Calculated properties

We ran HISS on SrRh₂O₆ (space group P3̄1m) (remark: doubtful) and found that its cell volume V is 122.2 Å³, its number of formula units Z is 1 and its volume per atom is 13.57 Å³.

When W₂GeSi₃ (space group Amm2) is calculated with PBE, the cell volume V (12 atoms) is 169.0 Å³.

We ran r²SCAN on Cd₅ZnO₆ (space group C2/m) and found that its cell volume V (24 atoms) is 299.5 Å³.

We ran rev-vdW-DF2 on (NS₂F₄)(BrF₂) (space group P1) and found that its cell volume V is 183.4 Å³ and its number of formula units Z is 1.

We ran AM05 on InGa₂As₃ (space group Imm2) and found that its cell volume V is 294.5 Å³, its number of atoms in the cell is 12 and its volume per atom is 24.54 Å³.

We ran r²SCAN on CaPtSi₂ (space group Cmcm) and found that its cell volume V (Z = 8) is 580.5 Å³.

When ZrNb₂ReS₈ (space group P3m1) is calculated with GFN1-xTB (tight binding) (remark: doubtful: it relaxed to a cell whose proportions differ from the given one's by over 8%), the cell volume V (Z = 1) is 215.7 Å³ and the volume per atom is 17.97 Å³.

When Pd₆Cu (space group R3̄) is calculated with PET-MAD-S 1.6 (machine-learned potential), the cell volume V (hexagonal axes, Z = 3) is 305.2 Å³.

We ran EAM (force field) on Mo₄Ag₃ (space group Fmmm) (remark: doubtful: it relaxed to a cell whose proportions differ from the given one's by over 8%) and found that its cell volume V (28 atoms) is 466.9 Å³.

We ran r²SCAN on BaY₂TiO₆ (space group C2/m) and found that its cell volume V is 2174 Å³, its number of atoms in the cell is 160 and its volume per atom is 13.59 Å³.

We ran r²SCAN on CuCd₂GaS₄ (space group I4̄) and found that its cell volume V (16 atoms) is 347.5 Å³.

We ran r²SCAN on Mg₂Pt₂In (space group P3̄m1) and found that its cell volume V is 95.70 Å³, its number of atoms in the cell is 5 and its volume per atom is 19.14 Å³.